Q: What does r2SCAN+D4 give for SiC (P-6m2)?
A: The cell volume V (2 atoms) is 17.79 Å³.

Task: estimate the r2SCAN meta-GGA result for LiCaBi (Pnma).
Answer: conventional cell volume 312.2 Å³ and number of atoms in the cell 12

Q: What does PET-OMat-S (machine-learned potential) give for L10 CoNi (P4/mmm)?
A: The conventional cell volume (Z = 1) is 21.65 Å³ and the volume per atom is 10.82 Å³.

Task: estimate the PET-OMat-S (machine-learned potential) result for Cd3SSeTe (P3m1).
Answer: unit-cell volume (Z = 1) 183.8 Å³

Task: estimate the HSE06 hybrid DFT result for Mg3CdHg2Te6 (C2/m).
Answer: volume of the unit cell (Z = 2) 866.5 Å³ and volume per atom 36.10 Å³

Q: What does PET-MAD-S 1.6 (machine-learned potential) give for BaSrCl4 (P4/mmm)?
A: The unit cell volume is 183.9 Å³ and the number of formula units Z is 1.

Q: What does r2SCAN meta-GGA give for Li2TlAsS4 (I-42m)?
A: The unit cell volume (Z = 2) is 362.9 Å³.

Q: What does HSEsol give for Ni3Ti-type ZrPd3?
A: The unit-cell volume (16 atoms) is 247.5 Å³ and the volume per atom is 15.47 Å³.

Q: What does HSE06 hybrid DFT give for ZrRh (Cmcm)?
A: The unit-cell volume is 142.2 Å³ and the number of atoms in the cell is 8.

Task: estimate the DFT (PBE) result for ordered ZnS0.875Se0.125 (P3m1).
Answer: conventional cell volume 329.1 Å³ and number of atoms in the cell 16

Q: What does r2SCAN meta-GGA give for Lu3AuO (Pm-3m)?
A: The volume of the conventional unit cell is 95.20 Å³ and the number of atoms in the cell is 5.

Q: What does DFT-LDA give for zinc-blende GaAs (F-43m)?
A: The unit cell volume is 177.7 Å³ and the number of formula units Z is 4.

Task: estimate the WC result for spinel Hf3N4.
Answer: volume of the conventional unit cell 731.2 Å³ and number of formula units Z 8

Q: What does HSE06 hybrid DFT give for β-Ge3N4 (P63/m)?
A: The volume of the conventional unit cell (Z = 2) is 172.1 Å³.

Task: estimate the r2SCAN+D3(BJ) result for LiCuCl2 (R-3m).
Answer: volume of the conventional unit cell (hexagonal axes, 12 atoms) 194.2 Å³ and volume per atom 16.18 Å³

Q: What does r2SCAN meta-GGA give for Pt3Hg2Se2 (R-3m)?
A: The unit cell volume (hexagonal axes, 21 atoms) is 427.8 Å³.

Task: estimate the DFT (PBE) result for Mg2Zn2SeTe3 (Pmm2).
Answer: unit cell volume 241.5 Å³ and number of atoms in the cell 8

Q: What does DFT-LDA give for ordered Cd0.25Mg0.75O (R-3m)?
A: The unit cell volume (hexagonal axes) is 243.0 Å³, the number of atoms in the cell is 24 and the volume per atom is 10.12 Å³.

Task: estimate the PET-OMat-S (machine-learned potential) result for NiGeP3 (Cc).
Answer: unit-cell volume 325.9 Å³ and number of atoms in the cell 20

Q: What does PBEsol+D3(BJ) give for AsSeCl (P21/m)?
A: The unit cell volume is 134.5 Å³ and the number of formula units Z is 2.

Task: estimate the DFT (PBEsol) result for Ti4Ir2Co4NiPtAl4 (I-42m).
Answer: unit cell volume 415.2 Å³, number of formula units Z 2 and volume per atom 12.98 Å³

Task: estimate the r2SCAN meta-GGA result for Mg2Co5B4 (Pbam).
Answer: unit cell volume (Z = 2) 206.4 Å³

Q: What does r2SCAN meta-GGA give for Y4MgPt4Sn (P4/mbm)?
A: The conventional cell volume is 439.8 Å³, the number of atoms in the cell is 20 and the volume per atom is 21.99 Å³.

Task: estimate the DFT (PBEsol) result for TaAuCo (P63/mmc).
Answer: unit cell volume (6 atoms) 88.05 Å³